Calculated properties

At the LDA level, CdZnGe2Sb4 in I-4, No. 82 shows a unit cell volume of 459.6 Å³ and a number of formula units Z of 2. At the r2SCAN+rVV10 level, TiCoGe in P-62m, No. 189 shows a volume of the conventional unit cell of 120.7 Å³, a number of formula units Z of 3 and a volume per atom of 13.41 Å³. At the HSE06+D3 level, TlSbSe2 in P21/m, No. 11 shows a cell volume V (8 atoms) of 211.3 Å³. At the r2SCAN level, YPdIn2 in Cmcm, No. 63 shows a unit cell volume (16 atoms) of 352.2 Å³.